SevenNet-0 (machine-learned potential) run on cubic Ag4IBr3 (Pm-3m) finished: volume of the unit cell = 208.9 Å³, number of formula units Z = 1
r2SCAN meta-GGA run on Ca2ZnGa3 (Cm) finished: unit cell volume (12 atoms) = 249.2 Å³
DFT (PBEsol) run on Ge3SnSeTe3 (P4/mmm) finished: volume of the conventional unit cell = 210.1 Å³, number of formula units Z = 1
r2SCAN meta-GGA run on monoclinic Tc2P3 (C2/m) finished: unit cell volume = 286.8 Å³, number of atoms in the cell = 20